Calculated properties

Formula, Symmetry, Theory, Fe orbital moment for magnetization along the a axis [μ_B]
Ba2 Bi1 Fe1 O6, No. 225, r²SCAN + SOC, 0.015